Ru3RhAl4 (Fmmm) by BEEF-vdW → unit cell volume (32 atoms) 435.1 Å³
CdSnO2 (P21/m) by rev-vdW-DF2 → volume of the unit cell (8 atoms) 138.8 Å³, volume per atom 17.35 Å³
NaAcOBr2 (P4/nmm) by r2SCAN+rVV10 → volume of the unit cell 249.1 Å³, number of formula units Z 2, volume per atom 24.91 Å³
cobalt nickel silicide (CoNi₃Si₄) (R3, #146) by MACE-MPA-0 (machine-learned potential) → cell volume (hexagonal axes) 265.2 Å³, number of atoms in the cell 24
InB₃N₄ (Imm2, #44) by PBE+D3(BJ) → cell volume 182.6 Å³, number of formula units Z 2
W-Mo-Au-Al compound WMoAuAl₅ (Pmm2, #25) by r²SCAN → unit-cell volume (8 atoms) 120.8 Å³
Zn₂SbBr (P3m1, #156) by PBE+D3(BJ) → unit cell volume 115.1 Å³, number of atoms in the cell 4, volume per atom 28.78 Å³
cesium hafnium oxide (Cs₂HfO₃) (Cmcm, #63) by HSE06 → cell volume V (24 atoms) 521.3 Å³
bismuth telluride (BiTe₂) (P-3m1, #164) by r2SCAN+D4 → conventional cell volume 100.3 Å³, number of formula units Z 1
vanadium tantalum titanium carbide (VTaTiC₃) (P3m1, #156) by SevenNet-l3i5 (machine-learned potential) → unit cell volume (6 atoms) 61.13 Å³
Al3AsSb2 (P3m1) by PBEsol+D3(BJ) → unit-cell volume 157.4 Å³, number of formula units Z 1
Ru-Rh-Sn compound RuRhSn₄ (I422, #97) by HSE06 → unit cell volume (12 atoms) 231.9 Å³
K-Hg-Sn compound K₂HgSn (Cmcm, #63) by r2SCAN+rVV10 → unit cell volume (16 atoms) 583.4 Å³, volume per atom 36.46 Å³
Er-Tl compound ErTl (Pm-3m, #221) by r²SCAN → cell volume V 54.15 Å³, number of formula units Z 1
Ta-Fe-Pt compound Ta₃FePt (Cmme, #67) by EAM (force field) → volume of the unit cell 643.6 Å³, number of atoms in the cell 40
barium bismuth vanadium oxide (Ba₂BiVO₆) (P4/mmm, #123) by PBEsol → volume of the unit cell 146.0 Å³, number of formula units Z 1
rubidium potassium thallium chloride (Rb₂KTlCl₄) (P2/m, #10) by r²SCAN → unit-cell volume 273.4 Å³, number of formula units Z 1, volume per atom 34.18 Å³
CuAu-type copper indium selenide by SevenNet-l3i5 (machine-learned potential) → unit cell volume 101.8 Å³, number of formula units Z 1
Ag₃MoO₃F₃ (R3, #146) by r²SCAN → unit cell volume (hexagonal axes, 30 atoms) 416.4 Å³, volume per atom 13.88 Å³
yttrium aluminum indium nitride (Y₃Al₂InN₆) (C2/m, #12) by HSE06 → conventional cell volume 298.7 Å³, number of formula units Z 2
GeSn3S7Te (R3m) by PBE → unit-cell volume (hexagonal axes) 893.8 Å³, number of atoms in the cell 36
Mo-Ru compound MoRu (R-3m, #166) by PBEsol → volume of the conventional unit cell (hexagonal axes, 6 atoms) 86.20 Å³
Sc5CN4 (I4/m) by r²SCAN → unit cell volume (Z = 2) 232.8 Å³
ZnPbSSe (R3m, #160) by SevenNet-0 (machine-learned potential) (remark: doubtful: it relaxed to a cell whose proportions differ from the given one's by over 8%) → unit-cell volume (hexagonal axes) 312.4 Å³, number of atoms in the cell 12